{"formula": "Be2Ga2O5", "sg": "Ima2", "xc": "r²SCAN", "d_h [pC/N]": 5.1, "minimum principal piezoelectric strain coefficient for a field along the polar axis [pC/N]": -1.9, "largest shear piezoelectric strain constant [pC/N]": 39.1, "max. thickness-shear k² [%]": 30.1}